Calculated properties

r2SCAN+rVV10 run on Bi(0001) on ZrO2(110) (polar orthorhombic hafnia structure) (remark: this method failed a lab check: a work of adhesion's change between two substrates) finished: work of separation = 0.53 J/m², work of adhesion (at most twice the metal's surface energy) = 0.53 J/m², contact angle = 46 degrees